Q: What does DFT-r2SCAN give for magnesium dimolybdate (P2_1/c, #14)?
A: The stiffness coefficient c44 is 10.4 GPa, the stiffness coefficient c55 is 16.1 GPa, the stiffness coefficient c66 is 19.9 GPa, the stiffness coefficient c15 is 8.0 GPa, the stiffness coefficient c25 is -0.9 GPa and the stiffness coefficient c35 is 1.1 GPa.

Task: estimate the DFT-r2SCAN result for Fe2PtGa (F-43m, #216).
Answer: stiffness coefficient c11 212 GPa, stiffness coefficient c12 170 GPa and stiffness coefficient c44 111 GPa

Task: estimate the DFT-r2SCAN result for TaMo2 (Cmcm, #63).
Answer: stiffness coefficient c44 148 GPa, stiffness coefficient c55 95.6 GPa and stiffness coefficient c66 92.4 GPa

Q: What does r2SCAN+rVV10 give for Y3Sn5Bi2 (Cmmm, #65)?
A: The stiffness coefficient c11 is 98.7 GPa, the stiffness coefficient c12 is 46.1 GPa, the stiffness coefficient c13 is 63.9 GPa, the stiffness coefficient c22 is 80.7 GPa, the stiffness coefficient c23 is 41.5 GPa and the stiffness coefficient c33 is 96.3 GPa.

Q: What does DFT-r2SCAN give for ScMnGa2 (Cmcm, #63)?
A: The stiffness coefficient c44 is 74.5 GPa, the stiffness coefficient c55 is 91.7 GPa and the stiffness coefficient c66 is 46.2 GPa.

Task: estimate the r2SCAN+rVV10 result for C26H36Cd2N2S6 (P-1).
Answer: stiffness coefficient c44 11.1 GPa, stiffness coefficient c55 6.1 GPa, stiffness coefficient c66 3.7 GPa, stiffness coefficient c14 1.6 GPa, stiffness coefficient c15 -2.8 GPa and stiffness coefficient c16 -1.6 GPa

Task: estimate the DFT-r2SCAN result for Ti2VMo6 (C2/m, #12).
Answer: stiffness coefficient c44 96.7 GPa, stiffness coefficient c55 93.1 GPa, stiffness coefficient c66 85.3 GPa, stiffness coefficient c15 -9.1 GPa, stiffness coefficient c25 35.0 GPa and stiffness coefficient c35 -12.9 GPa

Q: What does DFT-r2SCAN give for BaSiO3 (R-3m)?
A: The stiffness coefficient c11 is 276 GPa, the stiffness coefficient c12 is 100 GPa, the stiffness coefficient c13 is 43.9 GPa, the stiffness coefficient c33 is 425 GPa, the stiffness coefficient c44 is 76.5 GPa and the stiffness coefficient c14 is -10.1 GPa.